Computed values

CsMnFeCl6 (P312) by r²SCAN+U+rVV10 => energy above hull (E_hull) 43 meV/atom, mass density 2.76 g/cm^3
Cs8H3Br4Cl (R-3m) by r²SCAN+rVV10 => energy above hull (E_hull) 45 meV/atom, energy of cohesion 2.67 eV/atom, mass density 3.62 g/cm^3
silicon(IV) oxide (I-43m) by r2SCAN => energy above hull (E_hull) 16 meV/atom, energy of cohesion 6.46 eV/atom, mass density 1.77 g/cm^3; vs lab value: SiO2 (amorphous, silica glass): cohesive energy 6.42 eV per atom (mean atomisation enthalpy); SiO2 (phase not stated): density 2.65 g/cm³ (crystalline)
Sr6Ta2O11 (P1) by r2SCAN => energy above hull (E_hull) 0.0 meV/atom, energy of cohesion 6.27 eV/atom, mass density 6.02 g/cm^3, heat of formation with spin-orbit effects included -3.218 eV/atom; vs lab value: Sr6Ta2O11 (phase not stated): density 5.93 g/cm³ (pycnometry)
Cs3Dy3PaS8 (R-3m) by r²SCAN+rVV10 (remark: 4f levels left out) => energy above hull (E_hull) 2 meV/atom, mass density 4.98 g/cm^3, total magnetic moment μ_tot excluding 4f electrons 0.00 μB per formula unit, heat of formation with spin-orbit effects included -2.117 eV/atom
KBiO2 (C2/c) by r2SCAN => energy above hull (E_hull) 0.0 meV/atom, energy of cohesion 3.70 eV/atom, mass density 6.08 g/cm^3, heat of formation with spin-orbit effects included -1.406 eV/atom
CH6F6N3P (R-3m) by r²SCAN+rVV10 => energy above hull (E_hull) 0.0 meV/atom, energy of cohesion 4.12 eV/atom, mass density 2.26 g/cm^3
K7(P6O18)(NO3)·H2O (P1) by r2SCAN => energy above hull (E_hull) 12 meV/atom, energy of cohesion 4.74 eV/atom, mass density 2.47 g/cm^3
Ag4Ni3Sb2O10 (C2/m) by r²SCAN+U => energy above hull (E_hull) 0.0 meV/atom, mass density 6.62 g/cm^3, heat of formation with spin-orbit effects included -1.125 eV/atom
Cs3Ag2NpBr9 (P-3m1) by r²SCAN+U => energy above hull (E_hull) 25 meV/atom, mass density 4.81 g/cm^3
tristrontium tellurate (R-3) by r2SCAN => energy above hull (E_hull) 37 meV/atom, energy of cohesion 4.99 eV/atom, mass density 4.98 g/cm^3, heat of formation with spin-orbit effects included -2.514 eV/atom
CsRb3Se2 (Pmc21) by r²SCAN+rVV10 => energy above hull (E_hull) 2 meV/atom, energy of cohesion 2.73 eV/atom, mass density 3.89 g/cm^3